Ta2CoRu5B2 (space group P4/mbm, No. 127) / r²SCAN / cell volume: 252.4 Å³ / number of atoms in the cell: 20